Simulation summary

With GGA-PBEsol, we obtain for Ag2Zn3Tl3 (R32) (remark: without LO-TO splitting) a highest optical phonon frequency at Γ of 184 cm⁻¹.